formula; space group; method; result
Al2MnTi; No. 123; r²SCAN; "unscreened plasma energy of the conduction electrons 4.87 eV; minimum unscreened ħω_p over polarizations 4.71 eV; lowest plasmon frequency 16.68 eV; localised surface plasmon Q factor (−ε1/ε2) for 633 nm light 0.06; solar energy absorption of an opaque layer 43 %; visible light transmittance of a 10 nm film 30 %"
In3Pt2Sc2Y; No. 38; r²SCAN; "unscreened plasma energy of the conduction electrons 4.05 eV; minimum unscreened ħω_p over polarizations 3.06 eV; lowest plasmon frequency 12.60 eV; localised surface plasmon Q factor (−ε1/ε2) for 633 nm light 0.30; solar energy absorption of an opaque layer 38 %; visible light transmittance of a 10 nm film 25 %"
Ag2ZnAl; Cm; r²SCAN; "unscreened plasma energy of the conduction electrons 7.60 eV; minimum unscreened ħω_p over polarizations 7.43 eV; lowest plasmon frequency 11.20 eV; localised surface plasmon Q factor (−ε1/ε2) for 633 nm light 0.41; solar energy absorption of an opaque layer 27 %; visible light transmittance of a 10 nm film 18 %"
Sb2Sr2Te; No. 139; r2SCAN+rVV10; "unscreened plasma energy of the conduction electrons 5.17 eV; minimum unscreened ħω_p over polarizations 0.39 eV; lowest plasmon frequency 12.92 eV; localised surface plasmon Q factor (−ε1/ε2) for 633 nm light 0.47; solar energy absorption of an opaque layer 45 %"
Mg11Y; No. 141; r²SCAN; "unscreened plasma energy of the conduction electrons 3.33 eV; minimum unscreened ħω_p over polarizations 3.24 eV; lowest plasmon frequency 10.76 eV; localised surface plasmon Q factor (−ε1/ε2) for 633 nm light 1.3; solar energy absorption of an opaque layer 21 %; visible light transmittance of a 10 nm film 19 %"
Ag2AlZn8; No. 12; r²SCAN; "unscreened plasma energy of the conduction electrons 8.00 eV; minimum unscreened ħω_p over polarizations 6.66 eV; lowest plasmon frequency 11.37 eV; localised surface plasmon Q factor (−ε1/ε2) for 633 nm light 2.0; solar energy absorption of an opaque layer 15 %; visible light transmittance of a 10 nm film 18 %"
Ru3SiV; No. 63; r²SCAN; "unscreened plasma energy of the conduction electrons 2.94 eV; minimum unscreened ħω_p over polarizations 1.54 eV; lowest plasmon frequency 22.13 eV; solar energy absorption of an opaque layer 40 %; visible light transmittance of a 10 nm film 10 %; width of the photon-energy range with hyperbolic dispersion 0.00 eV"
CuIr3Sb4Sr2; No. 115; r²SCAN; "unscreened plasma energy of the conduction electrons 4.13 eV; minimum unscreened ħω_p over polarizations 2.72 eV; lowest plasmon frequency 14.78 eV; localised surface plasmon Q factor (−ε1/ε2) for 633 nm light 0.44; solar energy absorption of an opaque layer 44 %; visible light transmittance of a 10 nm film 46 %"